[r²SCAN] cubic FeCo3 intermetallic (Pm-3m): ΔEf = -0.01 eV atom⁻¹